First-principles data

When the point defect V_Al in AlICl6 (#4) (μi fixed by the host's decomposition phases) is calculated with r2SCAN+rVV10 with HSE06 band edges, the midgap formation energy is 0.22 eV.

We ran r2SCAN+rVV10 with HSE06 band edges on the point defect Sb_Se in delta-GaSe (Wyckoff position 2b at (1/3, 2/3, 0.61), growth conditions that minimize the defect formation energy) and found that its midgap formation energy is 0.71 eV.